Ca<sub>5</sub>Ir<sub>2</sub>Zn<sub>5</sub> (#12) / r2SCAN / heat of formation: -0.33 eV/atom
Na₃HoCl₆(010) surface (P2₁/c, monoclinic), outermost layer Cl, subsurface Cl / r2SCAN+rVV10 / surface energy γ: 0.32 J m-2
Ag<sub>6</sub>Mo<sub>2</sub>O<sub>7</sub>ClF<sub>3</sub> (#156) / r2SCAN / compression modulus: 70 GPa
Ni<sub>3</sub>Sn<sub>4</sub> (#12), dilute Pd solute / r2SCAN (remark: it replaces Ni; with a chemical potential of -0.42 eV for the replaced atom) / ΔH<sub>sol</sub> (elemental solute reference): -0.95 eV
Ca<sub>2</sub>RhCu<sub>3</sub>Ga<sub>4</sub> (#115) / r2SCAN / unscreened intraband plasma energy: 4.89 eV / minimum unscreened plasma energy over polarizations: 2.85 eV / lowest-energy plasmon: 13.49 eV / Q<sub>LSP</sub> (−ε′/ε″) at 633 nm: 1.0 / percentage of solar radiation absorbed by an opaque slab: 30 % / visible transmittance T<sub>vis</sub> at a film thickness of 10 nm: 32 %
Sc<sub>10</sub>As<sub>3</sub>Se<sub>3</sub> (#189) / r2SCAN / principal EFG component V<sub>zz</sub> at the As site: 2.64 ×10²¹ V/m² / η<sub>Q</sub>(As): 0.06 / As quadrupolar coupling constant C<sub>Q</sub> (absolute value): 19.8 MHz / As NQR frequency ν<sub>NQR</sub> (highest line): 9.92 MHz / principal EFG component V<sub>zz</sub> at the Se site: -1.21 ×10²¹ V/m² / η<sub>Q</sub>(Se): 0.77
CaCo<sub>3</sub>B<sub>2</sub> (#191) / r2SCAN / unscreened intraband plasma energy: 3.39 eV / minimum unscreened plasma energy over polarizations: 3.09 eV / lowest-energy plasmon: 13.60 eV / percentage of solar radiation absorbed by an opaque slab: 49 % / visible transmittance T<sub>vis</sub> at a film thickness of 10 nm: 33 % / width of the photon-energy range with hyperbolic dispersion: 0.00 eV
Zr<sub>3</sub>W<sub>3</sub>N<sub>4</sub> (#5) / PBEsol / elastic-constant Debye temperature T<sub>D</sub>: 475.7 K
Ca<sub>5</sub>Rh<sub>2</sub>Zn<sub>5</sub> (#12) / r2SCAN / product of resistivity and electron mean free path along the least favourable axis: 32.5 ×10⁻¹⁶ Ω m²
Cs<sub>2</sub>MgGeO<sub>4</sub> (#7) / r2SCAN / principal EFG component V<sub>zz</sub> at the Mg site: -0.132 ×10²¹ V/m² / η<sub>Q</sub>(Mg): 0.66 / Mg quadrupolar coupling constant C<sub>Q</sub> (absolute value): 0.636 MHz / Mg NQR frequency ν<sub>NQR</sub> (highest line): 0.178 MHz / principal EFG component V<sub>zz</sub> at the Ge site: -0.32 ×10²¹ V/m² / η<sub>Q</sub>(Ge): 0.68
Y4AuTeSe2 (P2/m) / r2SCAN+rVV10 / Re ε<sub>r</sub> at 633 nm wavelength: 0.45 / imaginary part of the dielectric function at 633 nm: 8.4
Pb4CdS3Se2 (I4mm), +2.25% biaxial strain in the (110) plane, other dimensions held / MACE-MPA-0 (machine-learned potential) / min. optical phonon freq. at Γ (imag. as negative): -65.47 1/cm